DFT results

crystal & space group & case & method & remark & surface electron affinity [eV] & observed \\
\hline
monoclinic Mg$_2$ZrO$_4$(20-1) surface & No. 12 & outermost layer O, subsurface Mg, from the bulk band edges & DFT-r2SCAN & - & 1.44 & - \\
titanite-type CaSi2O5 & C2/c & (110) surface, ending in O over CaSi, from the bulk band edges & DFT-r2SCAN & - & 2.04 & - \\
monoclinic CoGa$_2$F$_9$(110) surface & No. 12 & outermost layer a half layer of F, subsurface CoF, from the bulk band edges & r²SCAN+U & - & 7.65 & - \\
CdZnS2 & Cm & (11-3) surface, ending in CdZnS2 over CdZnS2, from the bulk band edges & DFT-HSE06 & - & 4.17 & - \\
RuTlF6 & R-3m & (11-20) surface, 3.9 Å film & HISS & - & 5.78 & - \\
tetragonal Ca$_2$NiN$_2$(101) surface & No. 139 & outermost layer Ca, subsurface N, from the bulk band edges & DFT-r2SCAN & - & 1.46 & - \\
Ag2HgGeS3Te & Cm & (010) surface, 4.0 Å film & DFT-HSE06 & - & 3.67 & - \\
tetragonal Cs$_2$TeCl$_4$Br$_2$(100) surface & No. 139 & 15.1 Å film & DFT-PBEsol & - & 4.00 & - \\
tetragonal BaCu$_2$O$_2$(101) surface & No. 141 & outermost layer a half layer of Cu, subsurface BaO, from the bulk band edges & DFT-r2SCAN & - & 1.07 & - \\
CaVO2 & R-3m & (21-34) surface, ending in CaVO2 over CaVO2, from the bulk band edges & DFT-HSE06 & - & -0.54 & - \\
monoclinic K$_2$CdSnS$_4$(100) surface & No. 5 & 7.1 Å film & DFT (LDA) & - & 3.85 & - \\
monoclinic Sr$_3$Al$_2$Bi$_4$(100) surface & No. 15 & outermost layer a half layer of Sr, subsurface Bi, from the bulk band edges & DFT-HSE06 & - & 1.55 & - \\
monoclinic Cu$_2$MgSiSe$_2$S$_2$(100) surface & No. 5 & outermost layer a half layer of Cu, subsurface SeS, from the bulk band edges & DFT-r2SCAN & - & 3.24 & - \\
monoclinic Y$_2$CoF$_8$(111) surface & No. 12 & outermost layer 2 F, subsurface F, from the bulk band edges & r²SCAN+U & - & 3.13 & - \\
triclinic ordered Hf$_{0.75}$Zr$_{0.25}$O$_2$(10-1) surface & No. 1 & outermost layer 2 O, subsurface O and Hf, from the bulk band edges & DFT-r2SCAN & - & 1.65 & - \\
Ba4Zr3TiO12 & P4/mmm & (001) surface, ending in BaO over TiO2, from the bulk band edges & DFT-r2SCAN & - & 1.18 & - \\
monoclinic In$_2$Ga$_4$Te$_3$Se$_3$ & No. 8 & two-dimensional (2D) nanosheet, 2 layers & HSE06+D3(BJ) & doubtful & 3.88 & - \\
tetragonal ordered Mg$_{0.4}$Zn$_{0.6}$Se(100) surface & No. 119 & 8.1 Å film & DFT-HSE06 & - & 3.42 & - \\
Ga2PAs & P21/m & (010) surface, 13.7 Å film & DFT-HSE06 & - & 4.14 & - \\
triclinic BaMnP$_2$O$_7$(010) surface & No. 2 & outermost layer 2 O, subsurface Mn, from the bulk band edges & DFT-HSE06 & - & 1.21 & - \\
triclinic Na$_2$Cu$_5$Si$_4$O$_{14}$(010) surface & No. 2 & outermost layer Cu, subsurface CuO, from the bulk band edges & DFT-r2SCAN & - & 4.58 & - \\
α-Ga$_2$O$_3$(0001) surface & - & 6.7 Å film & rSCAN & - & 3.67 & Ga2O3 (β): surface electron affinity = 4 eV (bulk) \\
triclinic C$_{20}$H$_{28}$N$_8$Na$_2$NiO$_6$(101) surface & No. 2 & outermost layer 2 H, subsurface C$_2$NH$_2$ (out of C$_4$ONH$_5$), NH$_2$, C, H, C, NH$_2$, C$_2$OH$_3$ (out of C$_4$ONH$_5$), C$_2$N, C$_2$OH and O, from the bulk band edges & DFT-HSE06 & - & 1.35 & - \\
orthorhombic Ba$_2$FeSbS$_5$(100) surface & No. 62 & outermost layer S, subsurface Sb, from the bulk band edges & r²SCAN+rVV10 & - & 4.50 & - \\